According to PBE+D4, Cd₄Ca₄As₃PCl₄ (space group P6̄m2) has a cell volume V (16 atoms) of 451.4 Å³.
According to PET-OMat-S+D3(BJ) (machine-learned potential), Ga₂TeSe (space group P6₃mc) has a cell volume V of 218.0 Å³ and a number of formula units Z of 2.
According to hybrid DFT (HSE06), Sr₂Fe₃O₆Se (space group I4̄2m) has a cell volume V (48 atoms) of 946.6 Å³.
At the PBEsol+D3(BJ) level, In₄GaP₃Sb₂ (space group Cm) shows a cell volume V of 542.2 Å³, a number of atoms in the cell of 20 and a volume per atom of 27.11 Å³.
According to hybrid DFT (HSE06), CaAuIn₃ (space group I4mm) has a cell volume V of 254.1 Å³ and a number of atoms in the cell of 10.
According to hybrid DFT (HSE06), CaAgAsO₄ (space group Cmcm) has a cell volume V (Z = 4) of 392.7 Å³.
At the r2SCAN+D3(BJ) level, W₃TaS₆Te₂ (space group Imm2) shows a cell volume V (24 atoms) of 485.3 Å³.
According to PET-OMAD-S (machine-learned potential), Ga₂AlN₃ (space group P3m1) has a cell volume V (12 atoms) of 133.0 Å³.
According to DFT (r2SCAN), Hf₃Zn₃C (space group Fd3̄m) has a cell volume V (Z = 16) of 1744 Å³ and a volume per atom of 15.57 Å³.
According to HSE06+D3, SnGeTeS (space group R3m) has a cell volume V (hexagonal axes) of 309.4 Å³, a number of formula units Z of 3 and a volume per atom of 25.78 Å³.
According to MACE-MPA-0 (machine-learned potential), In₃GaAl₃P₇ (space group R3m) has a cell volume V (hexagonal axes, 42 atoms) of 973.0 Å³.
According to DFT (r2SCAN), In₂GaN₃ (space group Imm2) has a cell volume V (12 atoms) of 168.9 Å³ and a volume per atom of 14.07 Å³.
According to DFT-PBE, InGaP₂ (space group Amm2) has a cell volume V (32 atoms) of 752.9 Å³.
According to PBE+U, KInCr₂F₁₀ (space group Pmma) has a cell volume V of 382.5 Å³ and a number of atoms in the cell of 28.
At the r2SCAN+rVV10 level, wurtzite InP shows a cell volume V of 102.0 Å³ and a number of atoms in the cell of 4.
At the r2SCAN+D3(BJ) level, TiMoSe₂Te₂ (space group C2/m) shows a cell volume V (24 atoms) of 569.8 Å³ and a volume per atom of 23.74 Å³.
According to r2SCAN+rVV10, ScAgTiS₄ (space group Imma) has a cell volume V of 570.9 Å³ and a number of formula units Z of 4.
According to DFT-PBEsol, SrHfNi₂Sb₂ (space group R3m) has a cell volume V (hexagonal axes, Z = 3) of 385.2 Å³.
At the DFT (r2SCAN) level, BiInSe (space group R-3m) shows a cell volume V (hexagonal axes) of 617.0 Å³, a number of formula units Z of 6 and a volume per atom of 34.28 Å³.
According to DFT (r2SCAN), Mn₁₂Fe₁₇ (space group I4̄3m) has a cell volume V (Z = 2) of 718.0 Å³.
According to PET-MAD-S 1.6 (machine-learned potential), Hg₃ZnSe₄ (space group I4̄2m) has a cell volume V of 444.6 Å³ and a number of formula units Z of 2.
At the DFT (r2SCAN) level, Eu₂PCl (space group R3̄m) shows a cell volume V (hexagonal axes) of 326.5 Å³ and a number of atoms in the cell of 12.
At the PET-MAD-S 1.6 (machine-learned potential) level, Mg₈RhAu₃ (space group C2/m) shows a cell volume V of 432.1 Å³, a number of atoms in the cell of 24 and a volume per atom of 18.00 Å³.
At the DFT (r2SCAN) level, Zr₃GaO (space group Cmcm) shows a cell volume V of 339.0 Å³ and a number of formula units Z of 4.